Simulation summary

InAlSb2 (P-4m2), (112) surface by the study of adsorption in HSE06 (starting from r2SCAN+rVV10's structures) => HSE06 ΔE_ads(O) 0.08 eV, HSE06 ΔE_ads(S) -0.35 eV, difference in adsorption energies (O minus S) at the HSE06 level 0.43 eV